Simulation summary

At the r2SCAN level, Ti2NiPdAu2Al2 (space group P-4m2) shows a real part of the dielectric constant at a wavelength of 633 nm of 5.5 and a dielectric loss factor ε″ at 633 nm wavelength of 13.
At the r2SCAN level, a (100) slab of WCoPt2 (space group I4/mmm) (5.7 Å film) shows a specific surface energy of 2.50 J/m2.
At the HSE06 with spin–orbit coupling level, electron transport in ordered Ga0.5Al1.5O3 (space group R-3) shows an absolute Seebeck coefficient S(T = 600 K) at doping level N = 1e+18 cm⁻³ of -459 uV/K, an absolute Seebeck coefficient S(T = 600 K) at doping level N = 1e+19 cm⁻³ of -264 uV/K and an absolute Seebeck coefficient S(T = 600 K) at doping level N = 1e+20 cm⁻³ of -100 uV/K.
According to r2SCAN+rVV10, C4H10CuN12 (space group P21/c) has a hole mass 20° off the bc-plane normal of 3.4 m_e, a hole effective mass along the b axis of 9.8 m_e and a hole effective mass at 20° from the c axis of 19 m_e.
According to r2SCAN, Rh5AuGa4 (space group P4/mmm) has a DOS(EF) of 0.29 per eV per atom.
At the r2SCAN level, NbO/c-BN(110) shows an interfacial energy of 1.15 J/m2.
According to r2SCAN+rVV10 with dielectric-dependent hybrid r2SCAN band edges, P-4m2 CdZnTe2(100) [zincblende (110)] on F-43m CdTe(110) (remark: not checked against measurements) has a valence-band edge of CdZnTe2 above that of CdTe of 0.11 eV and a conduction-band edge of CdZnTe2 above that of CdTe of 0.30 eV.
According to HSE06, Pt3SSe2Te3 (space group Cm) has a D(E) averaged from about 0.2 eV below to about 0.2 eV above EF of 0.186 states/eV per atom.
According to r2SCAN, NaBi(SO4)2 (space group P21/m) has a valence-band separation Ev1 − Ev2 of 0.00 eV.
At the r2SCAN level, SrAg2AlS4 (space group I222) shows a principal component of the electric field gradient at the silver site of 9.18 ×10²¹ V/m², an Ag quadrupolar asymmetry parameter ηQ of 0.68, a principal component of the electric field gradient at the strontium site of -2.36 ×10²¹ V/m², a Sr quadrupolar asymmetry parameter ηQ of 0.03, a Sr quadrupolar coupling constant CQ (absolute value) of 17.4 MHz and a maximum strontium nuclear quadrupole resonance (NQR) frequency of 2.90 MHz.
At the HSE06 level, interstitial Si in Hf3SiO8 (space group I-42m) (remark: further charges may be stable) shows a (2-/3-) charge transition level above the VBM of 6.17 eV and a (2-/3-) charge transition level below the CBM of 0.15 eV.
According to HSE06+D3, CS2 (space group Pbcn) has a calculated smallest valence-to-conduction band gap at the same k-point of 4.106 eV and a hole eff. mass (directional harmonic avg.) of 1.369 m_e.
At the r2SCAN level, LiPuO3 (space group Pnma) shows an E above hull of 92 meV per atom, a cohesive energy (E_coh) of 5.43 eV per atom, a mass per unit volume of 7.89 g/cm3 and a heat of formation with spin-orbit effects included of -2.839 eV per atom.
According to r2SCAN, ordered Hf0.75Zr0.25PdGe (space group Pm) (+0.5% biaxial strain in the (001) plane) has an average volume per atom of 17.0 A^3/atom.
According to r2SCAN, Au3In2Sn (space group Immm) has an absorptive part of the interband relative permittivity at 3 eV of 4.7 and an absorptive part of the interband relative permittivity at 5 eV of 3.4.
At the PET-OMat-S (machine-learned potential) level, Fe3Si (space group Fm-3m) (+1.2% uniaxial strain along [001]) shows a total energy per atom referenced to zero strain of 0.625 meV per atom and a uniaxial normal stress (compression negative) of 1.591 GPa.
At the r2SCAN+rVV10 level, CsKSe (space group Pnma) shows a principal component of the electric field gradient at the cesium site of 4.61 ×10²¹ V/m², a Cs quadrupolar asymmetry parameter ηQ of 0.06, a Cs quadrupolar coupling constant CQ (absolute value) of 0.382 MHz, a maximum cesium nuclear quadrupole resonance (NQR) frequency of 0.082 MHz, a principal component of the electric field gradient at the potassium site of 0.70 ×10²¹ V/m² and a K quadrupolar asymmetry parameter ηQ of 0.54.
At the r2SCAN level, V6Rh12Zn (space group R-3) shows an absorptive part of the interband relative permittivity at 0.5 eV of 143, an absorptive part of the interband relative permittivity at 0.75 eV of 95, an absorptive part of the interband relative permittivity at 1 eV of 73, an absorptive part of the interband relative permittivity at 1.25 eV of 62, an absorptive part of the interband relative permittivity at 1.5 eV of 59 and an absorptive part of the interband relative permittivity at 2 eV of 48.
At the PBEsol level, Pb3Hg2S2Te3 (space group Cm) (+1.6% uniaxial strain along [010], other dimensions held) shows a nearest-neighbor distance averaged over all atoms of 2.827 angstrom and a shortest center-to-vertex distance in the Te coordination polyhedron of 2.746 angstrom.
At the r2SCAN level, ordered Hf0.5Zr0.5RhSb (space group R3m) (at 600 K) shows a median mean free path (MFP) of heat-conducting phonons of 25 nm, a thermal-conductivity-weighted median phonon group velocity of 2.5 km s⁻¹ and a median lifetime of heat-carrying phonons of 8.7 ps.
At the PBEsol+DMFT at 600 K with a fixed double counting level, K3LiMgTi4Te9 (space group P3m1) (double counting: fixed, kelvin: 600) shows a share of the density of states projected onto magnetic ions at the poorer gap edge in dynamical mean-field theory (0 if there is no gap or a wide band sets it) of 0.00 %.
According to r2SCAN, Ag2Al2GeO6 (space group C2/m) has an elastic stiffness constant C44 of 7.1 GPa, an elastic stiffness constant C55 of 6.5 GPa, an elastic stiffness constant C66 of 104 GPa, an elastic stiffness constant C15 of 0.7 GPa, an elastic stiffness constant C25 of -2.7 GPa and an elastic stiffness constant C35 of -6.4 GPa.
At the HSE06 level, Ta3PoI7 (space group P3m1) shows a calculated electronic band gap of 1.07 eV.
According to r2SCAN+rVV10 shifted to the HSE06 gap, GaSF (space group Pmn21) has a refractive index along the a axis at 589 nm of 2.12, a n (E ∥ b, λ = 589 nm) of 1.91 and a refractive index along the c axis at 589 nm of 2.01.